BN₂Sb in R3m was studied in DFT (LDA), where its cell volume V (hexagonal axes, 12 atoms) equals 126.5 Å³. Hf2Ti2N3 in C2/m was studied in r2SCAN+rVV10, where its cell volume V (Z = 2) equals 166.9 Å³. α-ILiO₃ was studied in DFT-r2SCAN, where its cell volume V (10 atoms) equals 133.6 Å³. Br₆KRbSe in P4/nmm was studied in DFT-PBE, where its cell volume V equals 625.3 Å³, its number of formula units Z equals 2 and its volume per atom equals 34.74 Å³. Au in Im3̄m was studied in revPBE, where its cell volume V equals 37.48 Å³ and its number of atoms in the cell equals 2. Within r2SCAN+rVV10, NaPaS₆Y₂ in R3 is found to have a cell volume V (hexagonal axes) of 761.1 Å³ and a number of atoms in the cell of 30. Within r2SCAN+rVV10, Ag3GaI4 in Cmcm is found to have a cell volume V of 1023 Å³, a number of formula units Z of 4 and a volume per atom of 31.97 Å³. Within MACE-MPA-0 (machine-learned potential), Fe₂Ir₅ in Immm (remark: not the ground state) is found to have a cell volume V (14 atoms) of 193.5 Å³. Ag2Al2TeSe3 in C2 was studied in r2SCAN+rVV10, where its cell volume V equals 410.7 Å³ and its number of atoms in the cell equals 16. Ca₂CoNiP₄Pd₂ in C222 was studied in r2SCAN+rVV10, where its cell volume V equals 305.7 Å³ and its number of formula units Z equals 2. ordered RbNaCdTe₀.₅Se₁.₅ in Pm was studied in DFT-PBEsol, where its cell volume V equals 307.9 Å³, its number of atoms in the cell equals 10 and its volume per atom equals 30.79 Å³. Within r2SCAN+rVV10, Rh3V2O10 in P21/c is found to have a cell volume V (30 atoms) of 379.5 Å³. brownmillerite Ca₂FeMnO₅ was studied in r2SCAN+U, where its cell volume V (36 atoms) equals 442.4 Å³. Mo6FeNi3N2 in P21 was studied in DFT-r2SCAN, where its cell volume V (Z = 2) equals 292.6 Å³ and its volume per atom equals 12.19 Å³. Within DFT-PBE, CuSSe in Pmn2₁ is found to have a cell volume V of 110.0 Å³ and a number of atoms in the cell of 6. Pb5SSe3Te in I4mm was studied in DFT-PBEsol, where its cell volume V (20 atoms) equals 580.7 Å³ and its volume per atom equals 29.03 Å³. KO₁₀V₄ in Cmcm was studied in BEEF-vdW, where its cell volume V equals 861.6 Å³ and its number of atoms in the cell equals 60. Au₃CsS₂ in P3̄m1 was studied in DFT-r2SCAN, where its cell volume V equals 180.1 Å³, its number of formula units Z equals 1 and its volume per atom equals 30.02 Å³. Magnéli phase O₇V₄ was studied in DFT-r2SCAN, where its cell volume V (Z = 2) equals 220.2 Å³ and its volume per atom equals 10.01 Å³. Within DFT-PBEsol, rock-salt CdSe is found to have a cell volume V of 179.0 Å³ and a number of formula units Z of 4. Ag₂F₁₁TaXe in Cm was studied in r2SCAN+rVV10, where its cell volume V (30 atoms) equals 448.5 Å³. Within DFT-r2SCAN, DyIrSi₂ in Cmcm is found to have a cell volume V of 284.6 Å³ and a number of formula units Z of 4. zinc-blende InP in F4̄3m was studied in DFT (LDA), where its cell volume V equals 197.1 Å³, its number of atoms in the cell equals 8 and its volume per atom equals 24.64 Å³. AsNbRu in F4̄3m was studied in DFT-r2SCAN, where its cell volume V (Z = 4) equals 209.1 Å³. ordered FrNa₀.₇₅Li₀.₂₅Te in I4̄2m was studied in PET-MAD-S 1.6 (machine-learned potential), where its cell volume V equals 966.6 Å³ and its number of atoms in the cell equals 24. Within PET-MAD-S 1.6 (machine-learned potential), Y3Pd2In3 in P-62m is found to have a cell volume V of 187.2 Å³ and a number of formula units Z of 1. Cr₂Mo₂Te₅ in P1̄ was studied in r2SCAN+rVV10, where its cell volume V equals 1799 Å³ and its number of formula units Z equals 8. Within DFT-PBEsol, AlCu in P63/mmc is found to have a cell volume V (4 atoms) of 52.82 Å³ and a volume per atom of 13.21 Å³. AlNi in R3̄m was studied in DFT-PBE, where its cell volume V (hexagonal axes, 6 atoms) equals 75.76 Å³ and its volume per atom equals 12.63 Å³. Within r2SCAN+rVV10, B₂S₂Se in P4̄m2 is found to have a cell volume V of 86.75 Å³ and a number of atoms in the cell of 5. In3GaNSb3 in Pm was studied in PET-MAD-S 1.6 (machine-learned potential), where its cell volume V equals 219.8 Å³ and its number of atoms in the cell equals 8. MgRuSb₂ in R3m was studied in PET-OMat-S (machine-learned potential) (remark: doubtful: it relaxed to a cell whose proportions differ from the given one's by over 8%), where its cell volume V (hexagonal axes, 12 atoms) equals 294.5 Å³ and its volume per atom equals 24.54 Å³.